DFT results

Calculations on FeInO6Te (space group P4_2nm, #102) with r2SCAN+U yield a vibrational entropy (50 K) of 7.2 J/(mol K), a vibrational entropy (100 K) of 34.2 J/(mol K), a vibrational entropy (200 K) of 99.0 J/(mol K), a vibrational entropy (298 K) of 158.4 J/(mol K), a vibrational entropy (600 K) of 290.7 J/(mol K) and a vibrational entropy (1000 K) of 399.6 J/(mol K). Calculations on orthorhombic CuS (space group Cmcm) with r²SCAN yield a vibrational entropy (50 K) of 9.0 J/(mol K), a vibrational entropy (100 K) of 23.4 J/(mol K), a vibrational entropy (200 K) of 47.4 J/(mol K), a vibrational entropy (298 K) of 64.8 J/(mol K), a vibrational entropy (600 K) of 97.8 J/(mol K) and a vibrational entropy (1000 K) of 122.8 J/(mol K). In the lab, CuS (P63/mmc) shows a standard entropy of 67 J/(mol K) (298 K). With r2SCAN+rVV10, we obtain for MgSnTe2 (space group P3m1, #156) a vibrational entropy (50 K) of 36.4 J/(mol K), a vibrational entropy (100 K) of 80.8 J/(mol K), a vibrational entropy (200 K) of 140.0 J/(mol K), a vibrational entropy (298 K) of 177.6 J/(mol K), a vibrational entropy (600 K) of 246.0 J/(mol K) and a vibrational entropy (1000 K) of 296.4 J/(mol K). Calculations on Nb3Te2 (space group I4/mmm, #139) with r2SCAN+rVV10 yield a vibrational entropy (50 K) of 18.0 J/(mol K), a vibrational entropy (100 K) of 61.5 J/(mol K), a vibrational entropy (200 K) of 131.5 J/(mol K), a vibrational entropy (298 K) of 178.0 J/(mol K), a vibrational entropy (600 K) of 263.0 J/(mol K) and a vibrational entropy (1000 K) of 326.0 J/(mol K). Calculations on MnSbO4 (space group Cmmm) with r2SCAN+U yield a vibrational entropy (50 K) of 4.2 J/(mol K), a vibrational entropy (100 K) of 19.8 J/(mol K), a vibrational entropy (200 K) of 60.6 J/(mol K), a vibrational entropy (298 K) of 99.0 J/(mol K), a vibrational entropy (600 K) of 186.0 J/(mol K) and a vibrational entropy (1000 K) of 258.0 J/(mol K). With r²SCAN, we obtain for YHg (space group Pm-3m) a vibrational entropy (50 K) of 23.8 J/(mol K), a vibrational entropy (100 K) of 50.4 J/(mol K), a vibrational entropy (200 K) of 82.4 J/(mol K), a vibrational entropy (298 K) of 101.8 J/(mol K), a vibrational entropy (600 K) of 136.4 J/(mol K) and a vibrational entropy (1000 K) of 161.8 J/(mol K). With r²SCAN, we obtain for GaNaO6Si2 clinopyroxene a vibrational entropy (50 K) of 5 J/(mol K), a vibrational entropy (100 K) of 28 J/(mol K), a vibrational entropy (200 K) of 91 J/(mol K), a vibrational entropy (298 K) of 149 J/(mol K), a vibrational entropy (600 K) of 285 J/(mol K) and a vibrational entropy (1000 K) of 402 J/(mol K). With r²SCAN, we obtain for BeF3Rb (space group P2_12_12_1, #19) a vibrational entropy (50 K) of 23.0 J/(mol K), a vibrational entropy (100 K) of 54.0 J/(mol K), a vibrational entropy (200 K) of 102.0 J/(mol K), a vibrational entropy (298 K) of 138.0 J/(mol K), a vibrational entropy (600 K) of 212.5 J/(mol K) and a vibrational entropy (1000 K) of 273.0 J/(mol K). Calculations on orthorhombic La2O5Ti with r²SCAN yield a vibrational entropy (50 K) of 13.6 J/(mol K), a vibrational entropy (100 K) of 47.2 J/(mol K), a vibrational entropy (200 K) of 118.4 J/(mol K), a vibrational entropy (298 K) of 176.8 J/(mol K), a vibrational entropy (600 K) of 300.0 J/(mol K) and a vibrational entropy (1000 K) of 397.6 J/(mol K). Calculations on monoclinic iron(III) niobate (FeNbO4) (space group P2/c, #13) with r2SCAN+U yield a vibrational entropy (50 K) of 3.6 J/(mol K), a vibrational entropy (100 K) of 19.8 J/(mol K), a vibrational entropy (200 K) of 63.0 J/(mol K), a vibrational entropy (298 K) of 103.2 J/(mol K), a vibrational entropy (600 K) of 192.6 J/(mol K) and a vibrational entropy (1000 K) of 265.2 J/(mol K). Calculations on BiFePtO6 (space group P-31c) with r2SCAN+U yield a vibrational entropy (50 K) of 10.8 J/(mol K), a vibrational entropy (100 K) of 43.2 J/(mol K), a vibrational entropy (200 K) of 114.3 J/(mol K), a vibrational entropy (298 K) of 176.4 J/(mol K), a vibrational entropy (600 K) of 312.3 J/(mol K) and a vibrational entropy (1000 K) of 422.1 J/(mol K). Calculations on AgCd2GaTe4 (space group I-42m, #121) with r2SCAN+rVV10 yield a vibrational entropy (50 K) of 80.0 J/(mol K), a vibrational entropy (100 K) of 171.2 J/(mol K), a vibrational entropy (200 K) of 292.8 J/(mol K), a vibrational entropy (298 K) of 368.8 J/(mol K), a vibrational entropy (600 K) of 506.4 J/(mol K) and a vibrational entropy (1000 K) of 608.0 J/(mol K).